Simulation summary

According to r²SCAN, amorphous 42.9B2O3·57.1SiO2 (remark: a learned potential made the glass) has a total dielectric constant (electronic + ionic) of 3.584.
According to r²SCAN, amorphous 95SiO2·5MgO (remark: a learned potential made the glass) has a total dielectric constant (electronic + ionic) of 4.018.
At the r²SCAN level, amorphous 80Al2O3·20P2O5 (remark: a learned potential made the glass) shows a total dielectric constant (electronic + ionic) of 6.372.
According to r²SCAN, amorphous 47.1In2O3·52.9SnO2 (remark: a learned potential made the glass) has a total dielectric constant (electronic + ionic) of 15.025.
At the r²SCAN level, amorphous 79.5SiO2·17.5La2O3·3P2O5 (remark: a learned potential made the glass) shows a total dielectric constant (electronic + ionic) of 9.129.
At the r²SCAN level, amorphous Sn9Ge21Te5Se65 (remark: a learned potential made the glass) shows a total dielectric constant (electronic + ionic) of 11.379.
At the r²SCAN level, amorphous Ta69Zr31 oxide (remark: a learned potential made the glass) shows a total dielectric constant (electronic + ionic) of 19.438.
At the r²SCAN level, amorphous Si oxynitride with 78% N (remark: a learned potential made the glass) shows a total dielectric constant (electronic + ionic) of 7.36.
According to r²SCAN, amorphous Ge7Si20Se73 (remark: a learned potential made the glass) has a total dielectric constant (electronic + ionic) of 6.575.
According to r²SCAN, amorphous Hf0.65Sc0.35O0.73N0.73 (remark: a learned potential made the glass) has a total dielectric constant (electronic + ionic) of 25.1.
At the r²SCAN level, amorphous As46Sb24Te25Se5 (remark: a learned potential made the glass) shows a total dielectric constant (electronic + ionic) of 29.8.
According to r²SCAN, amorphous Si0.62Al0.38O1.652N0.105 (remark: a learned potential made the glass) has a total dielectric constant (electronic + ionic) of 5.308.